With r²SCAN, we obtain for monoclinic Ba₄SbICl₄ in No. 8 (+0.5% uniaxial strain parallel to [010]) a lowest zone-centre optic mode frequency (negative when imaginary) of 38.56 cm^-1, a direction-averaged optical dielectric constant of 3.858 and a mean long-wavelength refractive index of 1.964.

With r²SCAN, we obtain for RhCu11 in C2/m a C46 of 23.3 GPa.

Calculations on orthorhombic LaPd₂P in No. 63 with r²SCAN yield a perceptual lightness L* of 69, an a* (CIELAB colour) of 1, a CIELAB b* of -2 and a CIELAB chroma C* of 2.

Calculations on rhombohedral CsRbS in No. 166 with HSE yield an enthalpy of formation of -1.07 eV per atom.

Calculations on cubic MgPdCuGa in No. 216 (at the lattice parameters of MgPdCuSi) with r²SCAN yield a DOS near E_F (about ±0.2 eV) of 0.276 states/eV per atom and a ⟨v_F⟩ of 11.56 10⁵ m/s.

With r²SCAN, we obtain for tetragonal La₄MgGa₃ in No. 123 an electron occupation of the 4p subshell per gallium atom of 2.0 and a centroid of the occupied Ga 4p PDOS (E_F = 0) of -1.37 eV.

With r2SCAN+U, we obtain for rhombohedral KNiP₃O₉ in No. 146 (T = 600 K) a frequency below which phonons contribute 50% of κ_L of 69 cm^-1 and a frequency below which phonons contribute 90% of κ_L of 582 cm^-1.

With r2SCAN+rVV10 shifted to the HSE06 gap, we obtain for triclinic C₂₄H₁₆CuF₆O₄ in No. 2 an E_onset (direct absorption, α = 1/μm) of 3.40 eV, a computed absorption onset relative to the band gap of 0.39 eV, an E_onset (direct absorption, α = 10/μm) of 3.64 eV, an α_direct at λ = 589 nm of 0.00 per μm and a η_max of an ideal 0.5 μm thick solar cell (direct transitions only) of 1.7 %.

With r2SCAN+rVV10, we obtain for monoclinic Ge₂S₃Se in No. 6 (at the lattice parameters of Hf₂S₃Se) a lowest zone-centre optic mode frequency (negative when imaginary) of 86.51 cm^-1.

With r2SCAN+rVV10, we obtain for a (001)-oriented tetragonal MgMnSe₂ surface in No. 115 (outermost layer half a layer of Mn, subsurface Se) an offset of the empty surface band minimum below the bulk CBM of 0.86 eV and a mean in-plane tensile surface stress of -0.4 N/m.

Calculations on monoclinic CsCdGaBr₄ in No. 11 with r2SCAN + spin-orbit coupling yield a r2SCAN band gap with spin-orbit coupling of 3.14 eV.

Experiment gives CaO2 (I4/mmm) a density of 3.23 g/cm³. Calculations on monoclinic calcium peroxide in No. 15 with r²SCAN yield a shear modulus of 55.5 GPa, a Young's modulus of 141 GPa, a Poisson coefficient of 0.27, a calculated density of 3.24 g/cm3, a bulk modulus of 103 GPa and an A^U of 0.23.

With r²SCAN, we obtain for tetragonal Pt₅InAs in No. 123 an unscreened free-carrier plasma energy ħω_p of 3.06 eV, a minimum unscreened ħω_p over polarizations of 2.84 eV, a lowest plasmon energy of 18.46 eV, a plasmonic quality factor −ε_1/ε_2 at 633 nm of 0.06, a solar absorptance at zero transmittance of 38 % and a T_vis of a 10 nm film of 14 %.

Calculations on TaNb14Sb in P4/mmm with r²SCAN yield a ratio of absorption cross-section to particle volume for a small sphere suspended in water at wavelengths of 400 to 700 nm of 13 μm²/μm³ and a ratio of absorption cross-section to particle volume for a small sphere suspended in water at wavelengths of 700 to 1350 nm of 3.9 μm²/μm³.

With r²SCAN, we obtain for tetragonal Ti₂Si in No. 140 an average linear CTE at 100 K of 3.1 ppm/°C, an average linear CTE at 200 K of 6.4 ppm/°C, an average linear CTE at room temperature of 7.6 ppm/°C, an average linear CTE at 400 K of 8.1 ppm/°C, an average linear CTE at 500 K of 8.4 ppm/°C and an average linear CTE at 700 K of 8.7 ppm/°C.

Calculations on tetragonal MoW in No. 123 (3:3 superlattice) with r²SCAN yield a B_0 of 295 GPa.